When V4MoAl (P4/mmm) is calculated with r2SCAN, the hyperbolic window width is 0.00 eV and the mean ε2 over 800–2500 nm (interband only, no Drude term) is 48.